{"formula": "Al2InSe3", "sg": "C2/m", "xc": "rVV10", "cell volume (Z = 4) [Å³]": 656.4}
{"formula": "Rh4SrP3", "sg": "P4/mmm", "xc": "r2SCAN+SOC", "cell volume [Å³]": 133.1, "number of atoms in the cell": 8, "volume per atom [Å³]": 16.64}
{"formula": "Zn3BeSTe3", "sg": "R3m", "xc": "DFT (r2SCAN)", "cell volume (hexagonal axes, Z = 3) [Å³]": 591.3}
{"formula": "Na2Al2O7B2", "sg": "P312", "xc": "r2SCAN+rVV10", "cell volume (13 atoms) [Å³]": 151.6}
{"formula": "2H-barium cobaltite", "sg": "P63/mmc", "xc": "r2SCAN+U+rVV10", "cell volume (Z = 2) [Å³]": 130.2, "volume per atom [Å³]": 13.02}
{"formula": "AcCs2F6", "sg": "P-62m", "xc": "DFT (r2SCAN)", "cell volume [Å³]": 187.1, "number of atoms in the cell": 9, "volume per atom [Å³]": 20.79}
{"formula": "Mo2PtAg", "sg": "Pmm2", "xc": "EAM (force field)", "cell volume [Å³]": 66.72, "number of atoms in the cell": 4, "volume per atom [Å³]": 16.68}
{"formula": "ordered Mg0.25Cd0.75S0.5Se0.5", "sg": "Amm2", "xc": "SevenNet-0 (machine-learned potential)", "cell volume (16 atoms) [Å³]": 436.2}
{"formula": "PtLi2Cl4", "sg": "P4/mmm", "xc": "DFT (r2SCAN)", "cell volume (7 atoms) [Å³]": 151.6}
{"formula": "Al2Ta3W3", "sg": "Pmm2", "xc": "r2SCAN+SOC", "cell volume [Å³]": 130.3, "number of formula units Z": 1}
{"formula": "Rh2Zr2AsP", "sg": "P-4m2", "xc": "DFT (PBEsol)", "cell volume [Å³]": 106.7, "number of formula units Z": 1}
{"formula": "MgCu2-type Fe2Sc", "xc": "DFT (r2SCAN)", "cell volume [Å³]": 348.7, "number of atoms in the cell": 24}
{"formula": "Tutton salt K2Zn(SeO4)2·6H2O", "xc": "hybrid DFT (HSE06)", "cell volume [Å³]": 712.4, "number of atoms in the cell": 62, "volume per atom [Å³]": 11.49}
{"formula": "CuPbI3", "sg": "R3m", "xc": "r2SCAN+rVV10", "cell volume (hexagonal axes, 15 atoms) [Å³]": 533.7, "volume per atom [Å³]": 35.58}
{"formula": "CrVO4-type gallium orthophosphate", "xc": "DFT (PBEsol)", "cell volume [Å³]": 248.9, "number of atoms in the cell": 24}
{"formula": "Ca2Sr2SiGe3N4", "sg": "Pm", "xc": "N12", "cell volume [Å³]": 195.6, "number of formula units Z": 1, "volume per atom [Å³]": 16.30}